First-principles data

| Formula | Space group | Case | Functional | E(+4/+3) - E_VBM [eV] | E_CBM - E(+4/+3) [eV] | E(+3/+2) - E_VBM [eV] | E_CBM - E(+3/+2) [eV] | E(0/−2) - E_VBM [eV] | E_CBM - E(0/−2) [eV] |
|---|---|---|---|---|---|---|---|---|---|
| 4H-SiC | P63mc | Ca on C's site, site 2b at 1/3 2/3 0.44 | DD-RSH-CAM | 0.59 | 2.77 | 1.14 | 2.22 | 2.93 | 0.43 |